First-principles data

| Compound | Symmetry | Method | Remark | ΔH_f [eV atom⁻¹] |
|---|---|---|---|---|
| ReLaSrN4 | P21/m, no. 11 | DFT-r2SCAN | - | -1.08 |
| AlZnY2 | Amm2, no. 38 | DFT-PBEsol | - | -0.36 |
| AcCa2LiSe4 | P2/m, no. 10 | r²SCAN+rVV10 | - | -2.11 |
| Rh5Gd8C12 | C2/m, no. 12 | DFT-r2SCAN | - | -0.45 |
| VTl3Cl6 | P21/c, no. 14 | r²SCAN+U+rVV10 | - | -1.30 |
| RhNbTa2 | P4/mmm, no. 123 | DFT-r2SCAN | - | -0.28 |
| Mn2Al9 | P21/c | DFT-r2SCAN | - | -0.07 |
| ScZrCo2 | Fm-3m | DFT-r2SCAN | - | -0.35 |
| YSmGeBr2 | P3m1, no. 156 | r²SCAN+rVV10 | - | -1.69 |
| GaAlPN | I-4m2, no. 119 | DFT-PBEsol | - | 0.02 |
| Ta3TiSi2 | F222, no. 22 | DFT-r2SCAN | - | -0.64 |
| Pt5TaMg4 | P4/mmm, no. 123 | DFT-r2SCAN | - | -0.86 |
| NpPa3Li4Se8 | R-3m, no. 166 | DFT-r2SCAN | - | -1.56 |
| AuBO2 | C2/c | PBEsol+D3(BJ) | doubtful: it includes the strain energy of another functional's geometry | -1.26 |
| Mo3S7Cl4 | P21/c, no. 14 | r²SCAN+rVV10 | - | -0.87 |
| LiY2IrO6 | P21/c | DFT-r2SCAN | - | -2.60 |